r2SCAN+rVV10 run on scheelite zirconium orthogermanate finished: total magnetic moment per formula unit = 0.00 μB
r2SCAN+rVV10 run on K2Zn21Se22 (P1) finished: total magnetization per formula unit = 0.00 μB